With r2SCAN meta-GGA, we obtain for rhombohedral intermetallic RuPd2Pt2 [#166] a volume of the conventional unit cell (hexagonal axes, 15 atoms) of 221.7 Å³.